DFT results

## trigonal Co5TiHf4MgSb5Te [P3m1]
r2SCAN results
volume of the conventional unit cell (17 atoms): 334.6 Å³

## monoclinic PS [C2/c]
HSE06+D3 results
unit-cell volume (Z = 16): 794.2 Å³

## TiSiO4 [Cmcm]
rigid-ion Morse (force field) results
volume of the unit cell (Z = 4): 263.9 Å³

## triclinic SnBe2GePAs3 [P1]
r2SCAN results
unit cell volume: 163.4 Å³
number of formula units Z: 1

## rhombohedral Co6Mn2TiAs6 [R-3]
r2SCAN results
conventional cell volume (hexagonal axes, Z = 3): 664.2 Å³

## LiAgF2 [P63/mmc]
r2SCAN results
volume of the unit cell: 87.19 Å³
number of formula units Z: 2

## orthorhombic Fe2Sc3Si3 [Cmcm]
PET-OMat-S (machine-learned potential) results
cell volume: 504.2 Å³
number of formula units Z: 4
volume per atom: 15.76 Å³

## trigonal RuLiF6 [P312]
r2SCAN+D3(BJ) results
unit-cell volume (8 atoms): 92.50 Å³

## orthorhombic GaAl2Hf [F222]
BEEF-vdW results
cell volume V (16 atoms): 274.9 Å³

## trigonal Cd2SrSb2 [P-3m1]
MACE-MPA-0 (machine-learned potential) results
unit cell volume: 157.0 Å³
number of formula units Z: 1
volume per atom: 31.39 Å³

## Ba2SrNb2O8 [R-3m]
r2SCAN results
unit-cell volume (hexagonal axes, 39 atoms): 662.6 Å³

## K3LuF6 [Fm-3m]
r2SCAN results
conventional cell volume (Z = 4): 774.0 Å³

## HfZrSO [P3m1]
SevenNet-0 (machine-learned potential) results
conventional cell volume (4 atoms): 59.71 Å³

## cubic K3SbS4 [I-43m]
PBE results
conventional cell volume (Z = 2): 486.7 Å³

## Mg5RhPd5Pb [P4/mmm]
r2SCAN results
unit cell volume: 389.3 Å³
number of atoms in the cell: 24
volume per atom: 16.22 Å³

## tetragonal Ni2EuP2 [I4/mmm]
r2SCAN results
unit-cell volume: 146.3 Å³
number of atoms in the cell: 10

## ScZrZn3 [Cmcm]
r2SCAN results
unit cell volume (Z = 4): 356.3 Å³

## trigonal CdAg2Rb3Cl9 [P-3m1]
r2SCAN+rVV10 results
unit cell volume: 396.6 Å³
number of formula units Z: 1

## monoclinic Ga2AsSb [Cm]
AM05 results
volume of the unit cell: 419.9 Å³
number of formula units Z: 4

## monoclinic PuAgCs2I6 [C2/m]
r2SCAN+rVV10 results
cell volume V (20 atoms): 852.8 Å³

## trigonal PtCoCaO6 [P312]
HSE06 results
unit cell volume: 108.8 Å³
number of atoms in the cell: 9

## tetragonal CuO [P4_2/mmc]
HSE06 results
volume of the conventional unit cell: 43.49 Å³
number of formula units Z: 2

## cubic SiGeC4N8 [P-43m]
WC results
unit cell volume: 311.8 Å³
number of formula units Z: 1

## tetragonal Ti2CN [P4/mmm]
PBEsol results
unit cell volume (Z = 1): 38.32 Å³

## CsScO2 [I-42d]
r2SCAN results
cell volume (16 atoms): 331.0 Å³
volume per atom: 20.69 Å³

## hexagonal CuRb3O3 [P-62m]
r2SCAN results
volume of the conventional unit cell: 145.5 Å³
number of atoms in the cell: 7

## tetragonal Pt4W [I4/m]
r2SCAN results
unit cell volume (Z = 2): 152.7 Å³

## Hf3C2Sb [P63/mmc]
r2SCAN results
conventional cell volume (Z = 2): 187.9 Å³
volume per atom: 15.66 Å³

## monoclinic BiSbCl2 [C2/m]
r2SCAN+rVV10 results
cell volume (32 atoms): 975.0 Å³

## defect chalcopyrite Ga2ZnSe4 [I-4]
rVV10 results
volume of the conventional unit cell (14 atoms): 350.8 Å³

## orthorhombic Fe6TaHf5 [Cmmm]
r2SCAN results
volume of the conventional unit cell (24 atoms): 365.5 Å³
volume per atom: 15.23 Å³

## cubic CoZn7Te8 [F-43m]
r2SCAN+rVV10 results
unit-cell volume: 1786 Å³
number of formula units Z: 4